Task: estimate the r²SCAN result for NbPSi(101) surface [#129] (terminated by P over Si).
Answer: isotropic part of the surface stress tensor (positive for tension) 1.6 N/m

Task: estimate the r²SCAN result for C4NbZr3(01-12) surface [#166] (terminated by a half layer of C over a half layer of Zr, a half layer of C and ZrNb).
Answer: isotropic part of the surface stress tensor (positive for tension) 0.1 N/m

Q: What does r²SCAN give for the (001) surface of Y2FeAl4Ge2 [I4/mmm] (ending in Y over Ge)?
A: The isotropic part of the surface stress tensor (positive for tension) is 0.4 N/m.

Q: What does r2SCAN+rVV10 give for RhTe2Y6(001) surface [#62] (terminated by Te over Y and Y)?
A: The isotropic part of the surface stress tensor (positive for tension) is 0.8 N/m.

Q: What does r2SCAN+U+rVV10 give for CdI2-type titanium dichloride(11-21) surface [#164] (terminated by Cl over Ti)?
A: The isotropic part of the surface stress tensor (positive for tension) is 0.0 N/m.

Q: What does r²SCAN give for B2 iron monosilicide(100) surface (terminated by a half layer of Si over Fe)?
A: The isotropic part of the surface stress tensor (positive for tension) is 0.2 N/m.

Q: What does r²SCAN give for BaCuP3Si2(001) surface [#11] (terminated by Ba over 2 P)?
A: The isotropic part of the surface stress tensor (positive for tension) is -0.3 N/m.

Task: estimate the r²SCAN result for the (11-20) surface of Sr3CoIrO6 [R-3c] (ending in 2 Sr over 2 O).
Answer: isotropic part of the surface stress tensor (positive for tension) 1.4 N/m

Task: estimate the r²SCAN result for RhZr(210) surface [#62] (terminated by Rh over Zr).
Answer: isotropic part of the surface stress tensor (positive for tension) 2.1 N/m

Task: estimate the r²SCAN result for the (111) surface of PuPt2 [Fd-3m] (ending in half a plane of Pt over Pu).
Answer: isotropic part of the surface stress tensor (positive for tension) 2.1 N/m

Q: What does r²SCAN give for the (0001) surface of SrGa2 [P6/mmm] (ending in half a plane of Sr over 2 Ga)?
A: The isotropic part of the surface stress tensor (positive for tension) is -0.7 N/m.

Q: What does r²SCAN give for Fe4Si7Ta4(101) surface [#139] (terminated by a half layer of Ta2Si2 over 2 Fe)?
A: The isotropic part of the surface stress tensor (positive for tension) is 3.0 N/m.

Task: estimate the r²SCAN result for the (100) surface of Ba2Pt3O8 [C2/m] (ending in Ba over 3 O) (remark: The ionisation energy lies outside the usual range, so it may be wrong).
Answer: isotropic part of the surface stress tensor (positive for tension) 0.2 N/m

Q: What does r2SCAN+rVV10 give for AsBi3S6(110) surface [#36] (terminated by S over Bi)?
A: The isotropic part of the surface stress tensor (positive for tension) is 0.2 N/m.

Q: What does r2SCAN+rVV10 give for Ba6S3Se2Te(100) surface [#12] (terminated by Ba over BaSeS)?
A: The isotropic part of the surface stress tensor (positive for tension) is 0.7 N/m.

Task: estimate the r²SCAN result for CsH3Mg(10-11) surface [#166] (terminated by a half layer of CsH over Cs).
Answer: isotropic part of the surface stress tensor (positive for tension) 0.2 N/m